At the r²SCAN+rVV10 level, orthorhombic strontium gallium phosphide Sr$_3$GaP$_3$ (#64) shows a crystal density of 3.82 g/cm3, an energy above the convex hull of competing phases of -47 meV per atom and a cohesion energy of 3.98 eV atom⁻¹.
According to r²SCAN, monoclinic cesium calcium dysprosium selenide CsCaDySe$_3$ (#14) has a crystal density of 5.18 g/cm3.
At the r²SCAN+rVV10 level, amorphous Ti51Pb40Nb9 oxide (remark: a learned potential made the glass) shows a mass per unit volume of 6.080 g/cm3, an elastic modulus of 59.7 GPa, a ⟨CN_cation⟩ of 5.61, an average bond length d$_{avg}$ of 2.193 Å and an energy of formation from the elements of -2.66 eV atom⁻¹.
At the r²SCAN level, cubic Y$_2$H$_3$F (#224) shows a crystal density of 4.46 g/cm3, an energy above the convex hull of competing phases of 98 meV per atom, a cohesion energy of 4.19 eV atom⁻¹ and an electronic DOS g(E$_F$) of 0.28 per eV per atom.
According to r²SCAN+rVV10, orthorhombic ZnPt(NH$_3$)$_4$(C$_2$O$_4$)$_2$·4H$_2$O (#71) has a crystal density of 2.53 g/cm3.
At the r²SCAN level, Zr2Ni3PtSi4 (P-4m2) shows a crystal density of 7.84 g/cm3.
According to GGA-PBEsol, orthorhombic intermetallic Ca$_2$PtZn$_2$ (#71) has a crystal density of 6.426 g/cm3, a mean nearest-neighbor separation of 2.764 Å, a unit-cell parameter a of 4.509 Å, a b of 5.087 Å, a c-axis length of 9.148 Å and an average Pt-site bond length (4 nearest neighbors) of 2.590 Å.
At the GGA-PBEsol level, cubic scandium tin boride Sc$_3$SnB (#221) shows a crystal density of 4.50 g/cm3, an energy above the convex hull of competing phases of 26 meV per atom and an electronic DOS g(E$_F$) of 0.29 per eV per atom.
At the r²SCAN level, tetragonal intermetallic CoPt$_4$Be$_3$ (#139) shows a crystal density of 14.92 g/cm3, a cohesion energy of 5.38 eV atom⁻¹ and an electronic DOS g(E$_F$) of 0.228 per eV per atom.
At the r²SCAN level, Ti8Nb2Ir (C2/m) shows a crystal density of 6.81 g/cm3.
At the a learned potential level, amorphous Al$_{0.7}$Si$_{0.2}$Sc$_{0.1}$O$_{1.6}$ shows a density (d) of 2.871 g/cm3, a total atom concentration of 82.329 atoms/nm³ and a ⟨CN_cation⟩ of 4.490.
According to r²SCAN, triclinic AgMgBO$_3$ (#2) has a crystal density of 4.803 g/cm3, a mean nearest-neighbor separation of 1.628 Å, a unit-cell parameter a of 5.400 Å, a b of 5.418 Å, a c-axis length of 5.898 Å and an average Ag-site bond length (4 nearest neighbors) of 2.388 Å.
At the r²SCAN+rVV10 level, amorphous Ga$_{12}$Ge$_{24}$Te$_{64}$ (remark: a learned potential made the glass) shows a mass per unit volume of 5.392 g/cm3, an elastic modulus of 23.627 GPa, an average atomic coordination of 2.870, an average bond length d$_{avg}$ of 2.683 Å and an energy of formation from the elements of -0.049 eV atom⁻¹.
According to r²SCAN, monoclinic cadmium zirconium oxide Cd$_2$Zr$_3$O$_8$ (#12) has a crystal density of 5.614 g/cm3, a mean nearest-neighbor separation of 2.103 Å, a unit-cell parameter a of 10.67 Å, a b of 6.456 Å, a c-axis length of 5.540 Å and a conventional unit-cell parameter β of 103.8 °.
At the r²SCAN level, MnP-type PdSn shows a crystal density of 9.59 g/cm3, an energy above the convex hull of competing phases of -45 meV per atom, a cohesion energy of 4.16 eV atom⁻¹ and an electronic DOS g(E$_F$) of 0.24 per eV per atom.
According to r²SCAN+rVV10, orthorhombic bismuth indium oxide Bi$_3$InO$_7$ (#20) has a crystal density of 9.02 g/cm3, an energy above the convex hull of competing phases of 80 meV per atom and a cohesion energy of 4.06 eV atom⁻¹.
Experimentally, Nb3Ga (Pm-3n) has a = 5.172 Å (A15). At the r²SCAN level, A15 Nb$_3$Ga (#223) shows a crystal density of 8.432 g/cm3, a mean nearest-neighbor separation of 2.655 Å, a unit-cell parameter a of 5.158 Å and a mean interatomic distance between niobium and its 14 nearest neighbouring atoms of 2.997 Å.
At the r²SCAN level, orthorhombic intermetallic Ca$_3$Cu$_3$Ga$_8$ (#71) shows a crystal density of 5.79 g/cm3, an energy above the convex hull of competing phases of 19 meV per atom, a cohesion energy of 3.32 eV atom⁻¹ and an electronic DOS g(E$_F$) of 0.25 per eV per atom.
At the r²SCAN+rVV10 level, Nb5Sb2Te2 (C2/m) shows a crystal density of 8.25 g/cm3, an energy above the convex hull of competing phases of 19 meV per atom, a cohesion energy of 5.37 eV atom⁻¹ and an electronic DOS g(E$_F$) of 0.48 per eV per atom.
According to r²SCAN+rVV10, Ag(O2)2F (C2/m) has a crystal density of 3.82 g/cm3.
At the r²SCAN level, LaHfNbO5 (P42/m) shows a crystal density of 7.54 g/cm3, an energy above the convex hull of competing phases of 339 meV per atom and a cohesion energy of 7.01 eV atom⁻¹.
According to r²SCAN+D3(BJ), AlBiSiS (P3m1) has a crystal density of 4.674 g/cm3, a mean nearest-neighbor separation of 2.451 Å, a unit-cell parameter a of 3.879 Å, a c-axis length of 8.071 Å and an average Bi-site bond length (3 nearest neighbors) of 2.617 Å.
In the lab, Li2O2 (P63/mmc) shows a density of 2.36 g/cm³ (given as specific gravity). According to r²SCAN, Li2O2 (Immm) has a crystal density of 2.26 g/cm3 and a cohesion energy of 3.69 eV atom⁻¹.
According to GGA-PBEsol, quaternary Heusler CrFeCoGe (#216) ((001)-plane biaxial strain: +0.8%) has a crystal density of 8.854 g/cm3, a mean nearest-neighbor separation of 2.443 Å, a shortest bond length from Co to its first coordination sphere of 2.443 Å, a maximum first-shell Co–neighbour separation r$_{max}$ of 2.443 Å and an ε$_⊥$ (normal to the (001) plane) of -1.312 %.